DFT results

Calculations on holes in Sr5OS4 in I4 with HSE06 with spin–orbit coupling yield a maximum PF/τ at 300 K of 12 ×10¹⁰ W/(m K² s), a maximum PF/τ at 600 K of 36 ×10¹⁰ W/(m K² s) and a maximum PF/τ at 900 K of 55 ×10¹⁰ W/(m K² s).
Calculations on free carriers (electrons) in AgCuHgSiSe₄ in I4̄ with HSE06 with spin–orbit coupling yield a maximum PF/τ at 300 K of 1.7 ×10¹⁰ W/(m K² s), a maximum PF/τ at 600 K of 8.0 ×10¹⁰ W/(m K² s) and a maximum PF/τ at 900 K of 18 ×10¹⁰ W/(m K² s).
With HSE06 with spin–orbit coupling, we obtain for free carriers (electrons) in BaGa₂Se₂S₂ in Cccm a (S²σ/τ)_max at T = 300 K subject to abs(S) ≥ 100 μV/K of 2.6 ×10¹⁰ W/(m K² s) and a (S²σ/τ)_max at T = 600 K subject to abs(S) ≥ 100 μV/K of 11 ×10¹⁰ W/(m K² s).
With HSE06 with spin–orbit coupling, we obtain for free carriers (electrons) in ZnBeTe₂ in Pmn2₁ a maximum PF/τ at 300 K of 23 ×10¹⁰ W/(m K² s), a maximum PF/τ at 600 K of 66 ×10¹⁰ W/(m K² s) and a maximum PF/τ at 900 K of 110 ×10¹⁰ W/(m K² s).
With HSE06 with spin–orbit coupling, we obtain for hole carriers in MgAsS₃ in C2/m a maximum PF/τ at 300 K of 28 ×10¹⁰ W/(m K² s), a maximum PF/τ at 600 K of 43 ×10¹⁰ W/(m K² s) and a maximum PF/τ at 900 K of 47 ×10¹⁰ W/(m K² s).
With r2SCAN with spin–orbit coupling, we obtain for hole carriers in Ta₂O₅ (tantala) in Pmmn a maximum PF/τ at 300 K of 12 ×10¹⁰ W/(m K² s), a maximum PF/τ at 600 K of 31 ×10¹⁰ W/(m K² s) and a maximum PF/τ at 900 K of 46 ×10¹⁰ W/(m K² s).
With HSE06 with spin–orbit coupling, we obtain for free carriers (electrons) in ScZrTaO₆ in P4₂nm a maximum PF/τ at 300 K of 20 ×10¹⁰ W/(m K² s), a maximum PF/τ at 600 K of 39 ×10¹⁰ W/(m K² s) and a maximum PF/τ at 900 K of 48 ×10¹⁰ W/(m K² s).
With r2SCAN with spin–orbit coupling, we obtain for hole carriers in Ca₅Sb₃F in I4/mcm (remark: The undoped crystal's own electrons and holes change the coefficient by 10 μV/K or more up to 10¹⁹ per cm³ at 900 K, and the second set's often at heavier doping and lower temperature too. Those values hang on the gap, and on giving electrons and holes the same relaxation time. r2SCAN usually makes a gap too narrow. HSE06 gives these bands a gap of 0.81 eV) a (S²σ/τ)_max at T = 300 K subject to abs(S) ≥ 100 μV/K of 2.8 ×10¹⁰ W/(m K² s) and a (S²σ/τ)_max at T = 600 K subject to abs(S) ≥ 100 μV/K of 9.6 ×10¹⁰ W/(m K² s).
With r2SCAN with spin–orbit coupling, we obtain for holes in RuBi4I2 in I4/m (remark: The undoped crystal's own electrons and holes change the coefficient by 10 μV/K or more up to 10¹⁹ per cm³ at 600 K and up to 10²⁰ at 900 K, and the second set's often at heavier doping and lower temperature too. Those values, of which some even have their sign reversed, hang on the gap, and on giving electrons and holes the same relaxation time. r2SCAN usually makes a gap too narrow. HSE06 gives these bands a gap of 0.83 eV) a maximum PF/τ at 300 K of 11 ×10¹⁰ W/(m K² s), a maximum PF/τ at 600 K of 12 ×10¹⁰ W/(m K² s) and a maximum PF/τ at 900 K of 14 ×10¹⁰ W/(m K² s).
Calculations on hole carriers in K₂MgCl₄ in I4/mmm with HSE06 with spin–orbit coupling yield a maximum PF/τ at 300 K of 11 ×10¹⁰ W/(m K² s), a maximum PF/τ at 600 K of 21 ×10¹⁰ W/(m K² s) and a maximum PF/τ at 900 K of 24 ×10¹⁰ W/(m K² s).
With HSE06 with spin–orbit coupling, we obtain for free carriers (electrons) in Cu₂HgSnTe₂Se₂ in C2 a (S²σ/τ)_max at T = 300 K subject to abs(S) ≥ 100 μV/K of 0.87 ×10¹⁰ W/(m K² s) and a (S²σ/τ)_max at T = 600 K subject to abs(S) ≥ 100 μV/K of 11 ×10¹⁰ W/(m K² s).
Calculations on free carriers (electrons) in YCuMgTe₃ in P2₁/m with r2SCAN with spin–orbit coupling (remark: The undoped crystal's own electrons and holes change the coefficient by 10 μV/K or more up to 10¹⁸ per cm³ at 600 K and up to 10¹⁹ at 900 K, and the second set's often at heavier doping and lower temperature too. Those values hang on the gap, and on giving electrons and holes the same relaxation time. r2SCAN usually makes a gap too narrow. HSE06 gives these bands a gap of 0.88 eV) yield a (S²σ/τ)_max at T = 300 K subject to abs(S) ≥ 100 μV/K of 3.7 ×10¹⁰ W/(m K² s), a (S²σ/τ)_max at T = 600 K subject to abs(S) ≥ 100 μV/K of 9.3 ×10¹⁰ W/(m K² s) and a (S²σ/τ)_max at T = 900 K subject to abs(S) ≥ 100 μV/K of 22 ×10¹⁰ W/(m K² s).